Formula; Symmetry; Case; Functional; Remark; Result
ordered Zr0.5Ti0.5As; P-3m1, trigonal; -; DFT-r2SCAN; -; "shortest Ti–As distance 2.56 Å; shortest Zr–As distance 2.66 Å"
Tm2H4S; R-3m, rhombohedral; -; DFT-r2SCAN; -; "shortest Tm–H distance 2.11 Å; shortest Tm–S distance 2.79 Å"
Zr3Fe4Sn4; Pnma, orthorhombic; -; DFT-r2SCAN; -; bandgap calculated with spin–orbit coupling (SOC) 0.00 eV
P-43m Cu3TaS4(110) on Ia-3 Gd2O3(110); -; -; r²SCAN+rVV10 with HSE06 band edges; 4f levels left out; "ΔEv (film relative to the substrate) 2.20 eV; ΔEc (film relative to the substrate) -0.347 eV"
Ni2PtAu; Pmmm, orthorhombic; -; DFT-r2SCAN; -; "Ni local moment 0.88 μB; Pt local moment 0.33 μB"
Zn5Ga16Sn3SbAs23; P1; -; DFT-r2SCAN; -; "density ρ 5.34 g cm⁻³; ΔE vs. competing phases 63 meV per atom; E_coh 3.05 eV per atom; D(EF) 0.19 per eV per atom"
RhP; Pnma; -; DFT-r2SCAN; -; shortest Rh–P distance 2.32 Å
La4As3F; Cmmm; -; r²SCAN+rVV10; -; "number of electrons in occupied 4p states per As atom 3.7; occupied As 4p band center relative to the Fermi level -2.63 eV; number of electrons in occupied 2p states per F atom 5.6; occupied F 2p band center relative to the Fermi level -7.02 eV"
SrMg2As2 (10-11) on SrHBr (001); -; -; r²SCAN+rVV10; -; "interfacial work of separation 0.388 J m-2; shortest nearest-neighbour distance across the interface 2.75 Å; interface dipole Δ 0.215 eV"
ZrTa2; P63/mmc, hexagonal; -; DFT-r2SCAN; -; average volume per atom 20.1 Å3/atom
BeTe; P42/mnm, tetragonal; -; DFT-r2SCAN; -; lattice thermal conductivity along the most conductive direction at 300 K (BTE, r2SCAN) 37.19 W/mK
Ba2NiCu; R3m; -; r²SCAN+rVV10; -; calculated electronic band gap 0.00 eV
Sn in place of Ge at the interface of NiGe(001) on Ge(001); -; 1.03×10¹⁴ per cm²; DFT-HSE06; "the contact is strongly strained; an idealized interface; the same calculation in r2SCAN failed its lab check"; "E(Ge site, interior of Ge) − E(main interface site) 0.56 eV; E_rel (substitutional, Ge atomic layer 3, main interface site = 0) 0.29 eV; relative energy when substituting for Ge in the first Ge atomic layer (main interface site = 0) 0.00 eV; energy difference ΔE (Ge site in the bulk-like region of NiGe minus main interfacial site) 0.53 eV"
TaNiCo2; P4/mmm, tetragonal; -; DFT-r2SCAN; -; magnetic moment per atom 0.22 μ_B/atom
Ta2V; I4/mmm, tetragonal; -; DFT-r2SCAN; without LO-TO splitting; ω_max(Γ) 219 cm-1
Mg5Ti13O30; Cm; -; r²SCAN+U; -; "first-order pressure coefficient of the electronic gap -15.3 meV/GPa; calculated band-gap deformation potential dE_g/d ln V 2.67 eV; K 174 GPa"
Cmcm BaPd(010) on I4/mmm Bi2O2Se(101); -; -; r²SCAN+rVV10; -; shortest nearest-neighbour distance across the interface 2.50 Å
Ca3Pd6In2; Im-3m; -; DFT-r2SCAN; -; DOS at the Fermi level 0.35 per eV per atom
CaPt2AlGa; P4/nmm; on the lattice of CaPt2AlSi; DFT-PBEsol; -; "mean NN distance 2.591 Å; average nearest-neighbor distance at the 5-coordinate Ga site 2.479 Å"
Cs4Al3Ti4BO16; I-42m, tetragonal; -; G0W0 with spin-orbit coupling; -; calculated electronic band gap 6.83 eV
Li2ScIO6; R3, rhombohedral; small hole polaron; DFT-r2SCAN; -; "E_trap 0.80 eV; height of the level above the top of the valence band 2.13 eV; lattice distortion energy 1.33 eV; hopping barrier 0.33 eV"
Ti2TaRh5; Pbam, orthorhombic; -; DFT-r2SCAN; -; ρλ product along the least favorable axis 38.8 ×10⁻¹⁶ Ω m²
Y2OS2; P21/c, monoclinic; -; DFT-r2SCAN; -; "C11 150 GPa; C12 68.3 GPa; C13 56.2 GPa; C22 162 GPa; C23 81.0 GPa; C33 156 GPa"
AgNiCo3O8; R-3m; -; DFT-r2SCAN; -; average volume per atom 11.4 Å3/atom
Co4Ni2Al3In3; I4/mmm, tetragonal; -; AM05; -; magnetic moment per atom 0.14 μ_B/atom
BaNi2Ga2; Fddd, orthorhombic; -; DFT-r2SCAN; -; heat of formation -0.36 eV per atom
HfGe2 (010) on Cu (100); -; -; r²SCAN+rVV10; -; "interfacial work of separation 2.95 J m-2; shortest nearest-neighbour distance across the interface 2.47 Å; ΔΦ (film relative to the substrate) -0.680 eV"
ScZrFeRh; P4mm, tetragonal; -; DFT-r2SCAN; -; magnetic moment per atom 0.00 μ_B/atom
BaCr2VO6; Cmc21; -; r²SCAN+U; -; "highest magnetic moment on any atom 2.39 μB; spontaneous magnetization 0.00 T; FM stabilisation energy against the most favourable competing order -21 meV per magnetic atom"
TlMgBr2Cl; P4/mmm; -; r²SCAN+rVV10; -; CBM effective mass 0.35 mₑ
Co3Ag/a-Al2O3; -; -; DFT-r2SCAN; "a learned potential made the glass; this method failed a lab check: effective work function on HfO₂"; effective work function 4.17 eV
Ti2Cu3Ga3; Pmmm, orthorhombic; -; DFT-r2SCAN; -; average interband contribution to Im(ε) in the 800–2500 nm range 29